Simulation summary

[r2SCAN] Zn4CuNiLa2 in Amm2, orthorhombic: elastic constant C11 = 101 GPa, elastic constant C12 = 79.0 GPa, elastic constant C13 = 43.6 GPa, elastic constant C22 = 126 GPa, elastic constant C23 = 59.6 GPa, elastic constant C33 = 100 GPa
[r2SCAN] RhHf3O in Cmcm, orthorhombic: elastic constant C11 = 285 GPa, elastic constant C12 = 136 GPa, elastic constant C13 = 127 GPa, elastic constant C22 = 261 GPa, elastic constant C23 = 127 GPa, elastic constant C33 = 305 GPa
[r2SCAN+U] Ni2Ca3O7 in Cmc21, orthorhombic: elastic constant C11 = 253 GPa, elastic constant C12 = 120 GPa, elastic constant C13 = 86.8 GPa, elastic constant C22 = 166 GPa, elastic constant C23 = 84.6 GPa, elastic constant C33 = 171 GPa
[r2SCAN] La2C2O in C2/c, monoclinic: elastic constant C11 = 140 GPa, elastic constant C12 = 64.8 GPa, elastic constant C13 = 71.4 GPa, elastic constant C22 = 67.3 GPa, elastic constant C23 = 67.2 GPa, elastic constant C33 = 168 GPa
[r2SCAN] KNdS2O8 in P-1, triclinic: elastic constant C24 = -8.6 GPa, elastic constant C25 = -2.0 GPa, elastic constant C26 = 6.9 GPa, elastic constant C34 = -10.3 GPa, elastic constant C35 = 5.4 GPa, elastic constant C36 = 0.5 GPa
[r2SCAN] CdIn2GeN4 in I-42m: elastic constant C11 = 211 GPa, elastic constant C12 = 122 GPa, elastic constant C13 = 128 GPa, elastic constant C33 = 178 GPa, elastic constant C44 = 95.0 GPa, elastic constant C66 = 88.3 GPa
[r2SCAN] AgMoHf2 in P4/mmm, tetragonal: elastic constant C11 = 223 GPa, elastic constant C12 = 114 GPa, elastic constant C13 = 103 GPa, elastic constant C33 = 158 GPa, elastic constant C44 = 50.2 GPa, elastic constant C66 = 44.0 GPa
[r2SCAN] SrCu2Te2O6Cl2 in P21, monoclinic: elastic constant C11 = 105 GPa, elastic constant C12 = 31.5 GPa, elastic constant C13 = 28.0 GPa, elastic constant C22 = 66.3 GPa, elastic constant C23 = 43.8 GPa, elastic constant C33 = 84.3 GPa
[r2SCAN+rVV10] SnHgSe in P3m1, trigonal: elastic constant C11 = 48.3 GPa, elastic constant C12 = 13.6 GPa, elastic constant C13 = 21.4 GPa, elastic constant C33 = 30.3 GPa, elastic constant C44 = 14.9 GPa, elastic constant C14 = -10.9 GPa
[r2SCAN+U and HSE06] MgNiF4 in I41md: elastic constant C11 = 228 GPa, elastic constant C12 = 23.6 GPa, elastic constant C13 = 80.9 GPa, elastic constant C33 = 211 GPa, elastic constant C44 = 50.3 GPa, elastic constant C66 = 18.9 GPa
[r2SCAN] CuNi3Sr2Si2 in P3m1, trigonal: elastic constant C11 = 198 GPa, elastic constant C12 = 71.4 GPa, elastic constant C13 = 26.4 GPa, elastic constant C33 = 131 GPa, elastic constant C44 = 18.3 GPa, elastic constant C14 = 0.0 GPa
[r2SCAN+U] V4O3F9 in P1: elastic constant C11 = 77.1 GPa, elastic constant C12 = 2.7 GPa, elastic constant C13 = -8.7 GPa, elastic constant C22 = 131 GPa, elastic constant C23 = 33.8 GPa, elastic constant C33 = 63.3 GPa
[r2SCAN] V7S8 in P-1, triclinic: elastic constant C44 = 86.5 GPa, elastic constant C55 = 88.5 GPa, elastic constant C66 = 54.2 GPa, elastic constant C14 = -2.7 GPa, elastic constant C15 = 0.8 GPa, elastic constant C16 = -1.1 GPa
[r2SCAN] Ga2Sr3P4 in C2/c, monoclinic: elastic constant C44 = 29.6 GPa, elastic constant C55 = 28.9 GPa, elastic constant C66 = 35.5 GPa, elastic constant C15 = -5.6 GPa, elastic constant C25 = -0.6 GPa, elastic constant C35 = 12.8 GPa
[r2SCAN] AlCuSiSe4 in I-4, tetragonal: elastic constant C16 = -0.1 GPa
[r2SCAN] FeSmC2 in Amm2, orthorhombic: elastic constant C44 = 118 GPa, elastic constant C55 = 74.8 GPa, elastic constant C66 = 78.4 GPa
[r2SCAN+rVV10] SrSn3S4 in Pm: elastic constant C46 = 9.8 GPa
[r2SCAN] Sc4MgZnGa2 in R-3m: elastic constant C11 = 160 GPa, elastic constant C12 = 45.8 GPa, elastic constant C13 = 23.0 GPa, elastic constant C33 = 181 GPa, elastic constant C44 = 38.7 GPa, elastic constant C14 = -23.2 GPa
[r2SCAN+U] SrFeSn(PO4)3 in R-3: elastic constant C15 = 5.0 GPa
[r2SCAN] Ga5Pt2La in Immm, orthorhombic: elastic constant C11 = 160 GPa, elastic constant C12 = 84.2 GPa, elastic constant C13 = 58.4 GPa, elastic constant C22 = 161 GPa, elastic constant C23 = 88.9 GPa, elastic constant C33 = 176 GPa
[r2SCAN+U] Mn3P2O8 in P21/c, monoclinic: elastic constant C46 = 6.2 GPa
[r2SCAN] pyrite-type OsO2: elastic constant C11 = 526 GPa, elastic constant C12 = 248 GPa, elastic constant C44 = 195 GPa
[r2SCAN] Ni7Sc3P4 in C2/m, monoclinic: elastic constant C44 = 109 GPa, elastic constant C55 = 89.1 GPa, elastic constant C66 = 108 GPa, elastic constant C15 = -7.2 GPa, elastic constant C25 = -3.4 GPa, elastic constant C35 = 9.3 GPa
[r2SCAN] Cu3PSe3S in Cm, monoclinic: elastic constant C46 = -0.7 GPa
[r2SCAN+rVV10] SnHgS in P21/m, monoclinic: elastic constant C46 = 1.0 GPa
[r2SCAN] Cu2Mg5Ba in Immm, orthorhombic: elastic constant C11 = 46.3 GPa, elastic constant C12 = 28.0 GPa, elastic constant C13 = 32.4 GPa, elastic constant C22 = 70.1 GPa, elastic constant C23 = 26.6 GPa, elastic constant C33 = 50.9 GPa
[r2SCAN] AlMn6ScGe5 in P-6m2, hexagonal: elastic constant C11 = 197 GPa, elastic constant C12 = 35.1 GPa, elastic constant C13 = 49.4 GPa, elastic constant C33 = 262 GPa, elastic constant C44 = 80.3 GPa
[r2SCAN] GaMgSc2 in P4/mmm, tetragonal: elastic constant C11 = 125 GPa, elastic constant C12 = 11.2 GPa, elastic constant C13 = 62.3 GPa, elastic constant C33 = 75.8 GPa, elastic constant C44 = 66.9 GPa, elastic constant C66 = 35.9 GPa
[r2SCAN] Au4RhCa5 in P4/mmm, tetragonal: elastic constant C11 = 88.4 GPa, elastic constant C12 = 43.9 GPa, elastic constant C13 = 45.6 GPa, elastic constant C33 = 83.0 GPa, elastic constant C44 = 28.2 GPa, elastic constant C66 = 26.8 GPa
[r2SCAN] AlRh6Fe in C2/m, monoclinic: elastic constant C44 = 145 GPa, elastic constant C55 = 103 GPa, elastic constant C66 = 151 GPa, elastic constant C15 = -29.2 GPa, elastic constant C25 = -8.4 GPa, elastic constant C35 = 39.1 GPa
[r2SCAN] AuNi3Ca2Ge4 in P-4m2, tetragonal: elastic constant C11 = 166 GPa, elastic constant C12 = 49.7 GPa, elastic constant C13 = 86.3 GPa, elastic constant C33 = 169 GPa, elastic constant C44 = 44.6 GPa, elastic constant C66 = 24.6 GPa
[r2SCAN+U] Ni2P3O10 in P21/m, monoclinic: elastic constant C44 = 32.8 GPa, elastic constant C55 = 56.0 GPa, elastic constant C66 = 58.7 GPa, elastic constant C15 = 8.6 GPa, elastic constant C25 = 19.7 GPa, elastic constant C35 = -3.2 GPa